Computed values

[HSE06+SOC] AgPS [Pnma], electrons: 900 K Seebeck coefficient when doped to 1e+18 carriers per cubic centimeter = -487 μV K⁻¹, 900 K Seebeck coefficient when doped to 1e+19 carriers per cubic centimeter = -480 μV K⁻¹, 900 K Seebeck coefficient when doped to 1e+20 carriers per cubic centimeter = -285 μV K⁻¹, 900 K Seebeck coefficient when doped to 1e+21 carriers per cubic centimeter = -91 μV K⁻¹
[r2SCAN+SOC] orthorhombic perovskite KNbO3, electrons: 900 K Seebeck coefficient when doped to 1e+18 carriers per cubic centimeter = -663 μV K⁻¹, 900 K Seebeck coefficient when doped to 1e+19 carriers per cubic centimeter = -467 μV K⁻¹, 900 K Seebeck coefficient when doped to 1e+20 carriers per cubic centimeter = -285 μV K⁻¹, 900 K Seebeck coefficient when doped to 1e+21 carriers per cubic centimeter = -154 μV K⁻¹
[r2SCAN+SOC] orthorhombic antiperovskite Ca3GeO [Pnma], electrons (remark: The undoped crystal's own electrons and holes change the coefficient by 10 μV/K or more up to 10¹⁸ per cm³ at 600 K and up to 10¹⁹ at 900 K, and the second set's often at heavier doping and lower temperature too. Those values hang on the gap, and on giving electrons and holes the same relaxation time. r2SCAN usually makes a gap too narrow. HSE06 gives these bands a gap of 0.65 eV): 900 K Seebeck coefficient when doped to 1e+18 carriers per cubic centimeter = -26 μV K⁻¹, 900 K Seebeck coefficient when doped to 1e+19 carriers per cubic centimeter = -258 μV K⁻¹, 900 K Seebeck coefficient when doped to 1e+20 carriers per cubic centimeter = -166 μV K⁻¹, 900 K Seebeck coefficient when doped to 1e+21 carriers per cubic centimeter = -62 μV K⁻¹
[r2SCAN+SOC] CaBi4O9 [P2/c], electrons: 900 K Seebeck coefficient when doped to 1e+18 carriers per cubic centimeter = -697 μV K⁻¹, 900 K Seebeck coefficient when doped to 1e+19 carriers per cubic centimeter = -505 μV K⁻¹, 900 K Seebeck coefficient when doped to 1e+20 carriers per cubic centimeter = -311 μV K⁻¹, 900 K Seebeck coefficient when doped to 1e+21 carriers per cubic centimeter = -138 μV K⁻¹
[r2SCAN+SOC] half-Heusler HfRhSb, electrons (remark: The undoped crystal's own electrons and holes change the coefficient by 10 μV/K or more up to 10¹⁸ per cm³ at 900 K, and the second set's often at heavier doping and lower temperature too. Those values hang on the gap, and on giving electrons and holes the same relaxation time. HSE06 gives these bands a gap of 1.44 eV): 900 K Seebeck coefficient when doped to 1e+18 carriers per cubic centimeter = -688 μV K⁻¹, 900 K Seebeck coefficient when doped to 1e+19 carriers per cubic centimeter = -585 μV K⁻¹, 900 K Seebeck coefficient when doped to 1e+20 carriers per cubic centimeter = -389 μV K⁻¹, 900 K Seebeck coefficient when doped to 1e+21 carriers per cubic centimeter = -198 μV K⁻¹
[HSE06+SOC] Ag3SbS4 [Pmn21], holes: 900 K Seebeck coefficient when doped to 1e+18 carriers per cubic centimeter = 719 μV K⁻¹, 900 K Seebeck coefficient when doped to 1e+19 carriers per cubic centimeter = 529 μV K⁻¹, 900 K Seebeck coefficient when doped to 1e+20 carriers per cubic centimeter = 336 μV K⁻¹, 900 K Seebeck coefficient when doped to 1e+21 carriers per cubic centimeter = 164 μV K⁻¹
[HSE06+SOC] Al4GeS7 [Pmn2_1], electrons: 900 K Seebeck coefficient when doped to 1e+18 carriers per cubic centimeter = -730 μV K⁻¹, 900 K Seebeck coefficient when doped to 1e+19 carriers per cubic centimeter = -532 μV K⁻¹, 900 K Seebeck coefficient when doped to 1e+20 carriers per cubic centimeter = -335 μV K⁻¹, 900 K Seebeck coefficient when doped to 1e+21 carriers per cubic centimeter = -149 μV K⁻¹
[HSE06+SOC] Cu2MoO4 [Fddd], holes: 900 K Seebeck coefficient when doped to 1e+18 carriers per cubic centimeter = 682 μV K⁻¹, 900 K Seebeck coefficient when doped to 1e+19 carriers per cubic centimeter = 484 μV K⁻¹, 900 K Seebeck coefficient when doped to 1e+20 carriers per cubic centimeter = 289 μV K⁻¹, 900 K Seebeck coefficient when doped to 1e+21 carriers per cubic centimeter = 114 μV K⁻¹
[HSE06+SOC] YAlTeO6 [P-31c], electrons: 900 K Seebeck coefficient when doped to 1e+18 carriers per cubic centimeter = -610 μV K⁻¹, 900 K Seebeck coefficient when doped to 1e+19 carriers per cubic centimeter = -414 μV K⁻¹, 900 K Seebeck coefficient when doped to 1e+20 carriers per cubic centimeter = -236 μV K⁻¹, 900 K Seebeck coefficient when doped to 1e+21 carriers per cubic centimeter = -118 μV K⁻¹
[r2SCAN+SOC] EuGe2-type CaSi2 [P-3m1], electrons (remark: The undoped crystal's own electrons and holes change the coefficient by 10 μV/K or more up to 10²¹ per cm³ at 300 K, up to 10²¹ at 600 K and up to 10²¹ at 900 K, and the second set's often at heavier doping and lower temperature too. Those values hang on the overlap, and on giving electrons and holes the same relaxation time. r2SCAN can close a real gap): 900 K Seebeck coefficient when doped to 1e+18 carriers per cubic centimeter = -31 μV K⁻¹, 900 K Seebeck coefficient when doped to 1e+19 carriers per cubic centimeter = -31 μV K⁻¹, 900 K Seebeck coefficient when doped to 1e+20 carriers per cubic centimeter = -32 μV K⁻¹, 900 K Seebeck coefficient when doped to 1e+21 carriers per cubic centimeter = -34 μV K⁻¹
[r2SCAN+SOC] ilmenite-type TiSnO3 [R-3], electrons (remark: The undoped crystal's own electrons and holes change the coefficient by 10 μV/K or more up to 10¹⁸ per cm³ at 900 K, and the second set's often at heavier doping and lower temperature too. Those values hang on the gap, and on giving electrons and holes the same relaxation time. r2SCAN usually makes a gap too narrow. HSE06 gives these bands a gap of 1.88 eV): 900 K Seebeck coefficient when doped to 1e+18 carriers per cubic centimeter = -695 μV K⁻¹, 900 K Seebeck coefficient when doped to 1e+19 carriers per cubic centimeter = -624 μV K⁻¹, 900 K Seebeck coefficient when doped to 1e+20 carriers per cubic centimeter = -427 μV K⁻¹, 900 K Seebeck coefficient when doped to 1e+21 carriers per cubic centimeter = -228 μV K⁻¹
[r2SCAN+SOC] SrAu2O4 [I4_1/a], electrons: 900 K Seebeck coefficient when doped to 1e+18 carriers per cubic centimeter = -766 μV K⁻¹, 900 K Seebeck coefficient when doped to 1e+19 carriers per cubic centimeter = -568 μV K⁻¹, 900 K Seebeck coefficient when doped to 1e+20 carriers per cubic centimeter = -369 μV K⁻¹, 900 K Seebeck coefficient when doped to 1e+21 carriers per cubic centimeter = -171 μV K⁻¹
[HSE06+SOC] 3R-AgScO2, holes: 900 K Seebeck coefficient when doped to 1e+18 carriers per cubic centimeter = 834 μV K⁻¹, 900 K Seebeck coefficient when doped to 1e+19 carriers per cubic centimeter = 636 μV K⁻¹, 900 K Seebeck coefficient when doped to 1e+20 carriers per cubic centimeter = 438 μV K⁻¹, 900 K Seebeck coefficient when doped to 1e+21 carriers per cubic centimeter = 243 μV K⁻¹
[r2SCAN+SOC] wurtsalt ZnZrN2 [P3m1], electrons: 900 K Seebeck coefficient when doped to 1e+18 carriers per cubic centimeter = -848 μV K⁻¹, 900 K Seebeck coefficient when doped to 1e+19 carriers per cubic centimeter = -650 μV K⁻¹, 900 K Seebeck coefficient when doped to 1e+20 carriers per cubic centimeter = -452 μV K⁻¹, 900 K Seebeck coefficient when doped to 1e+21 carriers per cubic centimeter = -253 μV K⁻¹
[r2SCAN+SOC] MoSeS [P-6m2], electrons (remark: The undoped crystal's own electrons and holes change the coefficient by 10 μV/K or more up to 10¹⁸ per cm³ at 600 K and up to 10¹⁹ at 900 K, and the second set's often at heavier doping and lower temperature too. Those values hang on the gap, and on giving electrons and holes the same relaxation time. r2SCAN usually makes a gap too narrow. HSE06 gives these bands a gap of 0.97 eV): 900 K Seebeck coefficient when doped to 1e+18 carriers per cubic centimeter = -138 μV K⁻¹, 900 K Seebeck coefficient when doped to 1e+19 carriers per cubic centimeter = -370 μV K⁻¹, 900 K Seebeck coefficient when doped to 1e+20 carriers per cubic centimeter = -243 μV K⁻¹, 900 K Seebeck coefficient when doped to 1e+21 carriers per cubic centimeter = -88 μV K⁻¹
[r2SCAN+SOC] ordered CdTe0.5S0.5 [R3m], holes (remark: The undoped crystal's own electrons and holes change the coefficient by 10 μV/K or more up to 10¹⁹ per cm³ at 600 K and up to 10¹⁹ at 900 K, and the second set's often at heavier doping and lower temperature too. Those values, of which some even have their sign reversed, hang on the gap, and on giving electrons and holes the same relaxation time. r2SCAN usually makes a gap too narrow. HSE06 gives these bands a gap of 0.59 eV): 900 K Seebeck coefficient when doped to 1e+18 carriers per cubic centimeter = -59 μV K⁻¹, 900 K Seebeck coefficient when doped to 1e+19 carriers per cubic centimeter = 125 μV K⁻¹, 900 K Seebeck coefficient when doped to 1e+20 carriers per cubic centimeter = 182 μV K⁻¹, 900 K Seebeck coefficient when doped to 1e+21 carriers per cubic centimeter = 69 μV K⁻¹
[r2SCAN+SOC] Ba2CaSi4B2O14 [I-42m], electrons: 900 K Seebeck coefficient when doped to 1e+18 carriers per cubic centimeter = -560 μV K⁻¹, 900 K Seebeck coefficient when doped to 1e+19 carriers per cubic centimeter = -363 μV K⁻¹, 900 K Seebeck coefficient when doped to 1e+20 carriers per cubic centimeter = -176 μV K⁻¹
[HSE06+SOC] AgNbTeO6 [P-31c], holes: 900 K Seebeck coefficient when doped to 1e+18 carriers per cubic centimeter = 806 μV K⁻¹, 900 K Seebeck coefficient when doped to 1e+19 carriers per cubic centimeter = 607 μV K⁻¹, 900 K Seebeck coefficient when doped to 1e+20 carriers per cubic centimeter = 409 μV K⁻¹, 900 K Seebeck coefficient when doped to 1e+21 carriers per cubic centimeter = 214 μV K⁻¹
[r2SCAN+SOC] NH4VO2(SO4)·3H2O [P2_1], holes (remark: The holes are so heavy that they may hop rather than move in bands, which the calculation assumes): 900 K Seebeck coefficient when doped to 1e+18 carriers per cubic centimeter = 873 μV K⁻¹, 900 K Seebeck coefficient when doped to 1e+19 carriers per cubic centimeter = 675 μV K⁻¹, 900 K Seebeck coefficient when doped to 1e+20 carriers per cubic centimeter = 476 μV K⁻¹, 900 K Seebeck coefficient when doped to 1e+21 carriers per cubic centimeter = 278 μV K⁻¹
[HSE06+SOC] La2MgSnO6 [P21/c], holes: 900 K Seebeck coefficient when doped to 1e+18 carriers per cubic centimeter = 815 μV K⁻¹, 900 K Seebeck coefficient when doped to 1e+19 carriers per cubic centimeter = 617 μV K⁻¹, 900 K Seebeck coefficient when doped to 1e+20 carriers per cubic centimeter = 420 μV K⁻¹, 900 K Seebeck coefficient when doped to 1e+21 carriers per cubic centimeter = 235 μV K⁻¹
[HSE06+SOC] HfBe5 [P6/mmm], electrons: 900 K Seebeck coefficient when doped to 1e+18 carriers per cubic centimeter = 19 μV K⁻¹, 900 K Seebeck coefficient when doped to 1e+19 carriers per cubic centimeter = 19 μV K⁻¹, 900 K Seebeck coefficient when doped to 1e+20 carriers per cubic centimeter = 18 μV K⁻¹, 900 K Seebeck coefficient when doped to 1e+21 carriers per cubic centimeter = 14 μV K⁻¹
[r2SCAN+SOC] orthorhombic LaGaO3, electrons: 900 K Seebeck coefficient when doped to 1e+18 carriers per cubic centimeter = -541 μV K⁻¹, 900 K Seebeck coefficient when doped to 1e+19 carriers per cubic centimeter = -344 μV K⁻¹, 900 K Seebeck coefficient when doped to 1e+20 carriers per cubic centimeter = -161 μV K⁻¹, 900 K Seebeck coefficient when doped to 1e+21 carriers per cubic centimeter = -41 μV K⁻¹
[HSE06+SOC] BaAgScSe2S [Cmcm], electrons: 900 K Seebeck coefficient when doped to 1e+18 carriers per cubic centimeter = -619 μV K⁻¹, 900 K Seebeck coefficient when doped to 1e+19 carriers per cubic centimeter = -422 μV K⁻¹, 900 K Seebeck coefficient when doped to 1e+20 carriers per cubic centimeter = -233 μV K⁻¹, 900 K Seebeck coefficient when doped to 1e+21 carriers per cubic centimeter = -88 μV K⁻¹
[HSE06+SOC] Ba8Bi4OF2 [I4/mmm], electrons: 900 K Seebeck coefficient when doped to 1e+18 carriers per cubic centimeter = 50 μV K⁻¹, 900 K Seebeck coefficient when doped to 1e+19 carriers per cubic centimeter = -205 μV K⁻¹, 900 K Seebeck coefficient when doped to 1e+20 carriers per cubic centimeter = -172 μV K⁻¹